Calculated properties

According to r2SCAN+rVV10, Y2Br2F (space group C2/m) has an energy above hull of 35 meV/atom, a cohesive energy of 4.86 eV/atom and a density of 4.55 g/cm³.